DFT results

Be2BiRbF8 (R32)
functional: r2SCAN meta-GGA
ab-plane hole mass: 16 m₀
hole effective mass along c: 6.4 m₀

KVNiAs2 (I-4m2)
functional: r2SCAN meta-GGA
ab-plane hole mass: 1.4 m₀
hole effective mass along c: 2.1 m₀

Mg2BiSbO6 (R3)
functional: r2SCAN meta-GGA
ab-plane hole mass: 3.5 m₀
hole effective mass along c: 2.3 m₀

FeTlKBr5 (C2/c)
functional: r2SCAN+U+rVV10
a-axis hole mass m_h,a: 2.4 m₀
hole effective mass along [010]: 7.8 m₀
hole effective mass perpendicular to the ab plane: 8.3 m₀

Ba2CoB2O6 (C2/m)
functional: r2SCAN+U
hole effective mass along [010]: 2.3 m₀
m_h* (13° from a): 7.5 m₀
m_h* (13° from c*): 35 m₀

ordered Hf0.5Ti0.5RhBi (Pm)
functional: r2SCAN meta-GGA
m_h* (21° from a): 0.66 m₀
hole effective mass along [010]: 0.68 m₀
hole effective mass along [101]: 0.68 m₀

ordered Rb0.5Li0.5AlCl4 (R-3)
functional: r2SCAN+rVV10
ab-plane hole mass: 10 m₀
hole effective mass along c: 6.6 m₀

YbPb2SbO6 (C2/m)
functional: r2SCAN meta-GGA
m_h* (16° from c*): 2.3 m₀
m_h* (16° from a): 4.0 m₀
hole effective mass along [010]: 5.0 m₀

NaH3As2O7 (C2/m)
functional: r2SCAN meta-GGA
m_h* at 6° from [10−1]: 2.9 m₀
m_h* (27° from c*): 11 m₀
hole effective mass along [010]: 18 m₀

PaLiSeS2 (P21/m)
functional: r2SCAN meta-GGA
hole effective mass at 9° from the c axis: 0.25 m₀
hole effective mass along [010]: 0.47 m₀
hole effective mass m_h* at 9° from the (100) normal: 2.0 m₀

LiFr2Br3 (Cmcm)
functional: r2SCAN+rVV10
hole effective mass along c: 1.0 m₀
a-axis hole mass m_h,a: 5.6 m₀
hole effective mass along [010]: 28 m₀

PrPS (Pnma)
functional: r2SCAN meta-GGA
a-axis hole mass m_h,a: 1.6 m₀
hole effective mass along c: 3.4 m₀
hole effective mass along [010]: 3.5 m₀

Mg14ZnCoO16 (P4/mmm)
functional: r2SCAN+U
hole effective mass along c: 4.5 m₀

Ba3O6P (Cm)
functional: r2SCAN meta-GGA
m_h* (3° from c*): 15 m₀

Mn2Co3Li7O12 (C2/m)
functional: r2SCAN+U
a-axis hole mass m_h,a: 3.8 m₀
hole effective mass along [010]: 3.8 m₀
hole effective mass perpendicular to the ab plane: 12 m₀

WKCl6 (C2/c)
functional: r2SCAN+U+rVV10
hole effective mass along [010]: 11 m₀
a-axis hole mass m_h,a: 12 m₀
hole effective mass perpendicular to the ab plane: 45 m₀

KMgTiCl6 (C2/c)
functional: r2SCAN+U+rVV10
m_h* (6° from a): 3.7 m₀
m_h* (6° from c*): 17 m₀

CsAgIn2Cl8 (R-3)
functional: r2SCAN+rVV10
ab-plane hole mass: 12 m₀

inverse trirutile WCr2O6 (P42/mnm)
functional: r2SCAN+U
ab-plane hole mass: 4.8 m₀
hole effective mass along c: 16 m₀

AlBiO4 (Cmmm)
functional: r2SCAN meta-GGA
a-axis hole mass m_h,a: 1.2 m₀
hole effective mass along [010]: 1.7 m₀
hole effective mass along c: 1.8 m₀

C3H8ON2 (P21212)
functional: r2SCAN+rVV10
hole effective mass along [010]: 3.3 m₀
hole effective mass along c: 14 m₀
a-axis hole mass m_h,a: 15 m₀

SnPbRb2Br6 (P21/c)
functional: r2SCAN+rVV10
m_h* (2° from c*): 0.25 m₀
m_h* (2° from a): 0.30 m₀
hole effective mass along [010]: 0.32 m₀

FeMnF4 (P21/c)
functional: r2SCAN+U
effective mass of holes normal to the (100) plane: 13 m₀
hole effective mass along [010]: 23 m₀

Sm5As2O10Cl (C2/m)
functional: r2SCAN meta-GGA
hole effective mass at 8° from the c axis: 3.6 m₀
hole effective mass m_h* at 8° from the (100) normal: 5.8 m₀
hole effective mass along [010]: 8.6 m₀

CrNa2H5 (Pnma)
functional: r2SCAN meta-GGA
hole effective mass along [010]: 47 m₀

RaSbO2Br (Cmcm)
functional: r2SCAN meta-GGA
a-axis hole mass m_h,a: 2.1 m₀
hole effective mass along c: 2.3 m₀
hole effective mass along [010]: 23 m₀

BiCaKBr6 (P-31c)
functional: r2SCAN+rVV10
ab-plane hole mass: 11 m₀
hole effective mass along c: 13 m₀

PtGeO4 (C2/m)
functional: r2SCAN+rVV10
hole effective mass at 14° from the c axis: 0.98 m₀
hole effective mass m_h* at 14° from the (100) normal: 3.6 m₀
hole effective mass along [010]: 9.5 m₀

PuCuCsTe3 (Cmcm)
functional: r2SCAN+rVV10
hole effective mass along c: 1.2 m₀
a-axis hole mass m_h,a: 1.4 m₀

In2CaSr2As4 (C2/m)
functional: r2SCAN+rVV10
hole effective mass at 4° from the c axis: 0.29 m₀
hole effective mass m_h* at 4° from the (100) normal: 0.81 m₀
hole effective mass along [010]: 1.9 m₀

Y3NCl6 (P-1)
functional: r2SCAN meta-GGA
m_h* at 10° from [1−10]: 3.1 m₀
m_h* at 6° from [111]: 9.6 m₀
m_h* at 11° from [11−1]: 12 m₀

α-PtO2 (P63mc)
functional: r2SCAN+rVV10
ab-plane hole mass: 4.0 m₀
hole effective mass along c: 4.4 m₀